{"formula": "Sr7CoTi6Ir2O24", "sg": "Cm", "xc": "r²SCAN", "unit-cell volume (Z = 2) [Å³]": 956.8}
{"formula": "ScNbO4", "sg": "C2/m, No. 12", "xc": "r²SCAN", "unit-cell volume (Z = 4) [Å³]": 363.1, "volume per atom [Å³]": 15.13}
{"formula": "ordered Si0.5Ge0.5", "sg": "P63/mmc, No. 194", "xc": "r²SCAN", "unit-cell volume [Å³]": 71.14, "number of atoms in the cell": 4, "volume per atom [Å³]": 17.79}
{"formula": "Heusler ScPt2In", "xc": "r²SCAN", "unit-cell volume (16 atoms) [Å³]": 280.6}